Simulation summary

We ran DFT-PBEsol on GaSe in Pnnm and found that its unit cell volume (Z = 4) is 179.1 Å³ and its volume per atom is 22.39 Å³.
We ran optB88-vdW on MgCdS2 in P4/mmm, No. 123 and found that its unit cell volume is 79.32 Å³, its number of formula units Z is 1 and its volume per atom is 19.83 Å³.
We ran DFT-r2SCAN on Nb2Au in Fmmm and found that its volume of the conventional unit cell is 211.2 Å³, its number of atoms in the cell is 12 and its volume per atom is 17.60 Å³.
When SrTl2AsP in P1, No. 1 is calculated with DFT-PBEsol, the unit cell volume (Z = 3) is 423.2 Å³.
We ran DFT-r2SCAN on AgAuSrSnCl6 in R3, No. 146 and found that its unit cell volume (hexagonal axes) is 872.0 Å³, its number of atoms in the cell is 30 and its volume per atom is 29.07 Å³.
We ran PET-MAD-S 1.6 (machine-learned potential) on In2GaSb3 in P3m1, No. 156 and found that its cell volume is 198.1 Å³ and its number of formula units Z is 1.
We ran DFT-HSE06 on BaTiAs2 in P6_3/mmc, No. 194 and found that its unit-cell volume is 194.9 Å³ and its number of atoms in the cell is 8.
We ran DFT-PBEsol on BiRuO3 in R3c, No. 161 and found that its unit-cell volume (hexagonal axes, Z = 6) is 353.6 Å³ and its volume per atom is 11.79 Å³.
We ran DFT-PBEsol on BaMg2Al2 in Cm, No. 8 and found that its conventional cell volume (Z = 4) is 538.4 Å³.
We ran PET-OMat-S (machine-learned potential) on Ru2TiAl3 in Pmmm and found that its cell volume is 173.5 Å³, its number of atoms in the cell is 12 and its volume per atom is 14.46 Å³.
When La2NiPdGe2 in P-6m2 is calculated with DFT-r2SCAN, the volume of the unit cell is 133.6 Å³, the number of atoms in the cell is 6 and the volume per atom is 22.27 Å³.
When Pb2SSe in P4mm, No. 99 is calculated with DFT (LDA), the cell volume (4 atoms) is 105.6 Å³ and the volume per atom is 26.40 Å³.